* monoclinic Ag2ScO4 (space group C2/c, monoclinic): r²SCAN volume of the conventional unit cell (28 atoms) 323.4 Å³